Computed values

Q: What does r2SCAN+rVV10 give for Rb₂Y₂PaTe₆ [C2/m]?
A: The site moments (Pa) is 1.05 μB.

Task: estimate the r²SCAN result for Dy₂Cu₂In [P4/mbm].
Answer: field gradient Vzz (Cu) 4.76 ×10²¹ V/m², field gradient's asymmetry (Cu) 0.67, quadrupole coupling size (Cu) 25.3 MHz, highest NQR line (Cu) 13.6 MHz, field gradient Vzz (In) 9.92 ×10²¹ V/m² and field gradient's asymmetry (In) 0.00